Crystal; Symmetry; Functional; Result
C9H20N2O4; Cmc21, No. 36; r2SCAN+SOC; "valence-band spin splitting Δv 0.00 meV; spin-splitting energy ΔE (CB) 0.00 meV"
Ca6GaSb2; P-62m, No. 189; r2SCAN+rVV10; "electric field gradient Vzz at Ga -7.71 ×10²¹ V/m²; quadrupole asymmetry parameter for gallium 0.00; Ga NQCC (absolute value) 31.9 MHz; highest ν_NQR(Ga) 15.9 MHz; electric field gradient Vzz at Sb 3.46 ×10²¹ V/m²; quadrupole asymmetry parameter for antimony 0.00"
BaGdCo2O5; P4/mmm; DFT (r2SCAN); V/N 13 Å³ per atom
RbHg2ScF8; P-1, No. 2; DFT (r2SCAN); "mh* at 7° from [1−1−1] 1.3 m₀; mh* at 3° from [1−11] 3.9 m₀; mh* at 10° from [110] 43 m₀"